Calculated properties

Q: What does PBEsol give for Cd4SeTe3 (P3m1)?
A: The unit cell volume (8 atoms) is 261.5 Å³ and the volume per atom is 32.68 Å³.

Task: estimate the r2SCAN result for Zr₂FeNi₆ (C2/m, no. 12).
Answer: unit cell volume 232.4 Å³ and number of atoms in the cell 18

Q: What does r2SCAN give for CsLaCuO3 (C2/m)?
A: The cell volume is 417.1 Å³ and the number of atoms in the cell is 24.

Q: What does SevenNet-0 (machine-learned potential) give for CdGaAsS (R3m, no. 160)?
A: The unit-cell volume (hexagonal axes) is 298.3 Å³ and the number of atoms in the cell is 12.

Task: estimate the r2SCAN result for YB₂C (Pmma, no. 51).
Answer: unit cell volume (8 atoms) 89.72 Å³ and volume per atom 11.21 Å³

Q: What does PBE give for EuPt₂In (Cmcm, no. 63)?
A: The volume of the conventional unit cell (16 atoms) is 347.4 Å³ and the volume per atom is 21.71 Å³.

Task: estimate the HSE06+D3(BJ) result for Hf₂Zr₂S₃Se₅ (P3m1, no. 156).
Answer: unit-cell volume 273.7 Å³ and number of formula units Z 1

Task: estimate the r2SCAN result for CuAgBe₄ (F4̄3m, no. 216).
Answer: unit cell volume 235.9 Å³ and number of formula units Z 4